When Co3(PO4)2·8H2O (space group C2/m, no. 12) is calculated with HSE06, the magnitude of the largest Co magnetic moment within atomic spheres is 2.65 Bohr magnetons. When O4SeV (space group P21/c, no. 14) is calculated with HSE06, the magnitude of the largest V magnetic moment within atomic spheres is 0.72 Bohr magnetons and the magnitude of the largest O magnetic moment within atomic spheres is 0.11 Bohr magnetons.